Computed values

AlAg2La2 in Immm, orthorhombic by SevenNet-0 (machine-learned potential) -> cell volume V (10 atoms) 257.4 Å³
Cd2Ga2O5 in R3m by GGA-PBEsol -> volume of the unit cell (hexagonal axes, Z = 3) 337.8 Å³, volume per atom 12.51 Å³
EuC2 in C2/c, monoclinic by r2SCAN meta-GGA -> cell volume (Z = 4) 203.5 Å³, volume per atom 16.96 Å³
NiYB2 in Amm2, orthorhombic by HSEsol -> volume of the unit cell 106.2 Å³, number of formula units Z 2
Au2InSb in Amm2, orthorhombic by GGA-PBEsol -> unit cell volume (8 atoms) 170.1 Å³, volume per atom 21.27 Å³
B2 LaMg in Pm-3m by PET-OMAD-S (machine-learned potential) -> cell volume (2 atoms) 60.08 Å³
PtSnSe4 in P-3m1, trigonal by r2SCAN+rVV10 -> volume of the conventional unit cell (Z = 1) 143.0 Å³
InAl2GaP3Sb in Pm by r2SCAN meta-GGA -> cell volume V 190.0 Å³, number of formula units Z 1, volume per atom 23.75 Å³
InNaBa2 in Fm-3m, cubic by HSE06 hybrid DFT -> unit cell volume (Z = 4) 679.5 Å³, volume per atom 42.47 Å³
AuPdRh2Ba6 in R3, rhombohedral by r2SCAN meta-GGA -> unit cell volume (hexagonal axes) 1168 Å³, number of atoms in the cell 30
CdS in P42/mnm, tetragonal by DFT-LDA -> conventional cell volume 205.7 Å³, number of formula units Z 4, volume per atom 25.71 Å³
Sn4SiGe5 in Cm, monoclinic by DFT-LDA -> cell volume (20 atoms) 513.5 Å³
BiCdO2Cl in P21/m by revPBE (remark: it relaxed far from the starting structure) -> volume of the unit cell (Z = 2) 225.2 Å³, volume per atom 22.52 Å³
Sn4O9P2 in I41/a, tetragonal by r2SCAN+rVV10 -> conventional cell volume (Z = 4) 1147 Å³, volume per atom 19.12 Å³
CaZrMoO6 in P312 by GGA-PBEsol -> unit-cell volume (Z = 1) 119.5 Å³, volume per atom 13.28 Å³
AlF in R-3, rhombohedral by r2SCAN meta-GGA -> volume of the unit cell (hexagonal axes) 1871 Å³, number of formula units Z 72, volume per atom 12.99 Å³